Calculated properties

* TaO2 (P21/c), (010) surface, 4.8 Å film: r²SCAN surface ionization potential 4.9 eV
* BaCeCuTeS2 (Cmcm): HSE calculated band gap 1.7 eV
* HfTa4Nb3 (P4/mmm): r²SCAN g(E_F) 1.38 per eV per atom
* Ti3MnCu2Al3 (P-62m): r²SCAN magnitude of the Mn quadrupole coupling constant 21.3 MHz, highest nuclear quadrupole resonance frequency of manganese 6.40 MHz, electric field gradient V_zz at Cu -0.13 ×10²¹ V/m², Cu quadrupolar asymmetry parameter η_Q 0.00, magnitude of the Cu quadrupole coupling constant 0.669 MHz, highest nuclear quadrupole resonance frequency of copper 0.335 MHz
* MgCuVO4 (Cmcm), Hf substituting for V, 1 in 4: GGA-PBEsol net μ_spin per cell 1 Bohr magnetons, maximum local spin moment 0.224 Bohr magnetons
* TaMo (Imma): r²SCAN formation energy from the elements -0.2 eV/atom
* C6H14O (C2/m): r²SCAN+rVV10 energy above the ground-state hull 78 meV/atom, cohesive energy (E_coh) 4.15 eV/atom, mass density 1.06 g/cm3
* film of hexagonal YGa2 (0001) on monoclinic Pt6Si5 (001): r²SCAN+rVV10 ideal work of separation 3.56 J/m2, shortest nearest-neighbour distance across the interface 2.77 Å, junction contact potential -1.41 eV